First-principles data

compound; space group; theory; result
NbTeI3; P2/c; r2SCAN+rVV10; "average Bader volume per Nb atom 14.8 Å³; average Bader volume per Te atom 36.4 Å³; average Bader volume per I atom 42.0 Å³"
triclinic W3CrO12; P1, #1; r²SCAN; "C11 84.1 GPa; C12 7.1 GPa; C13 6.0 GPa; C22 119 GPa; C23 49.1 GPa; C33 136 GPa"